First-principles data

diplatinum silicide/O-terminated diamond(110) metal-semiconductor junction by r2SCAN with HSE06 band edges (remark: this method failed its lab check) -> electron barrier 3.48 eV, hole barrier 1.82 eV
tetragonal NiPd2Al3 (P4/mmm) by r²SCAN -> plasma frequency 7.25 eV, rms Fermi velocity 9.03 ×10⁵ m/s, resistivity times mean free path 8.68 ×10⁻¹⁶ Ω m², lowest plasma frequency 6.77 eV, highest plasma frequency 7.47 eV, resistivity times mean free path along best axis 8.08 ×10⁻¹⁶ Ω m²